InGa2SbBi2 [P3m1] was studied in r2SCAN, where its unit cell volume (6 atoms) equals 198.8 Å³ and its volume per atom equals 33.13 Å³.
Ca<sub>2</sub>LaNbO<sub>6</sub> [C2/m] was studied in PBEsol, where its volume of the conventional unit cell equals 281.0 Å³ and its number of atoms in the cell equals 20.
Within r2SCAN, KCo<sub>2</sub>F<sub>7</sub> [P2<sub>1</sub>/c] is found to have a cell volume (Z = 2) of 277.6 Å³.
Within rVV10, KSb5S8 [Pc] is found to have a unit cell volume of 1494 Å³ and a number of atoms in the cell of 56.
BaCaCu<sub>2</sub>Si<sub>2</sub> [P-3m1] was studied in SevenNet-l3i5 (machine-learned potential), where its unit cell volume (6 atoms) equals 135.4 Å³.
LaMnNbO<sub>6</sub> [P312] was studied in PET-OMat-S (machine-learned potential), where its volume of the conventional unit cell (9 atoms) equals 122.0 Å³.
Y<sub>2</sub>Mn<sub>2</sub>O<sub>5</sub> [C2/m] was studied in r2SCAN+U, where its cell volume V equals 264.4 Å³ and its number of formula units Z equals 2.
Within r2SCAN, D022 TiAl3 [I4/mmm] is found to have a unit cell volume (Z = 2) of 125.2 Å³.
Within HSE06+D3, NaSnN [P6<sub>3</sub>mc] is found to have a unit cell volume (Z = 2) of 99.54 Å³.
TiMn<sub>2</sub> Laves phase was studied in r2SCAN+D4, where its unit cell volume equals 168.2 Å³, its number of formula units Z equals 4 and its volume per atom equals 14.02 Å³.
Within r2SCAN, SnPO<sub>3</sub>Cl<sub>3</sub> [P-1] is found to have a unit-cell volume (Z = 4) of 873.9 Å³.
TaCoB2 [Pnma] was studied in r2SCAN, where its unit cell volume (16 atoms) equals 150.2 Å³.
YPdAg<sub>4</sub> [R3m] was studied in r2SCAN+SOC, where its unit cell volume (hexagonal axes) equals 339.8 Å³ and its number of formula units Z equals 3.
Within r2SCAN, Sr<sub>2</sub>La<sub>2</sub>MgTi<sub>3</sub>O<sub>12</sub> [P1] is found to have a unit cell volume of 241.4 Å³, a number of atoms in the cell of 20 and a volume per atom of 12.07 Å³.
Al<sub>2</sub>Ga<sub>2</sub>P<sub>3</sub>Sb [Cm] was studied in r2SCAN, where its conventional cell volume equals 357.3 Å³, its number of formula units Z equals 2 and its volume per atom equals 22.33 Å³.
B20 PtAl [P2<sub>1</sub>3] was studied in LDA, where its unit cell volume equals 112.9 Å³ and its number of formula units Z equals 4.
Within r2SCAN+rVV10, hcp Zn [P63/mmc] is found to have a unit-cell volume of 28.16 Å³ and a number of atoms in the cell of 2.
Within WC, thallium indium disulfide-III is found to have a volume of the unit cell (8 atoms) of 189.3 Å³.
Within HSE06, In3WTe2 [I4/mmm] is found to have a unit-cell volume (Z = 2) of 348.8 Å³ and a volume per atom of 29.07 Å³.
Within r2SCAN, Ag<sub>2</sub>Zn<sub>2</sub>SiO<sub>5</sub> [P2<sub>1</sub>/c] is found to have a cell volume V (Z = 4) of 578.0 Å³.
Within PBEsol, fluorite-type lanthanum dihydride is found to have a cell volume V (Z = 4) of 175.2 Å³ and a volume per atom of 14.60 Å³.
YCr<sub>9</sub>Si<sub>4</sub> [I4/mcm] was studied in PBE, where its cell volume V (Z = 4) equals 750.4 Å³ and its volume per atom equals 13.40 Å³.
Within PBE, K<sub>2</sub>Ni<sub>2</sub>CrF<sub>9</sub> [P4mm] is found to have a unit cell volume (14 atoms) of 193.6 Å³.
Mn<sub>2</sub>Fe<sub>2</sub>N [P4/mmm] was studied in r2SCAN, where its conventional cell volume (5 atoms) equals 58.65 Å³ and its volume per atom equals 11.73 Å³.